First-principles data

[HSE] pseudowollastonite (CaSiO₃) (space group C2/c), (112) face, top layer O (out of SiO₄), then Ca (out of CaSi), O, a half-occupied layer of Ca₂Si₂O₄, O, O, Si (out of CaSi), CaO₂, SiO₃ (out of SiO₄) and Ca₂SiO₂, from the bulk band edges: surface ionization energy = 8.28 eV
[HSE] CdZnS₂, (110) slab, thickness ≈ 10 Å, indexed as {21-30} in the underlying hexagonal cell: ionization energy = 6.56 eV
[LDA] rhombohedral CaHfO₃ (space group R3̄), (112̄0) face, film thickness 11.0 Å: surface ionization energy = 6.41 eV
[r²SCAN+rVV10] rhombohedral Sn₂PBr (space group R3̄m), (0001) face: surface ionization energy = 5.08 eV
[HSE] triclinic Cu₂Mg(PO₄)₂ (space group P1), (100) face, top layer a half-occupied layer of Cu, then O, O and Cu, from the bulk band edges: surface ionization energy = 7.89 eV
[r²SCAN] orthorhombic Rb₂Ba₂HfNb₂O₁₀ (space group Cmcm), (001) face: surface ionization energy = 3.80 eV
[r²SCAN+rVV10] BiPa2S6 (space group C2/m), (100) surface: surface ionization energy = 4.90 eV
[HSE] tetragonal BaSr₃Bi₂O (space group I4mm), (110) face, top layer a half-occupied layer of Sr, then BaSrBi₂O, from the bulk band edges: surface ionization energy = 2.57 eV